{"compound": "BaSrBiSbO6", "space_group": "R3", "method": "derived from DFT (r2SCAN)", "starting DFT (r2SCAN) gap for G0W0 [eV]": 2.59}
{"compound": "CuGaOS", "space_group": "P2_1/c", "method": "derived from DFT (r2SCAN)", "starting DFT (r2SCAN) gap for G0W0 [eV]": 0.44}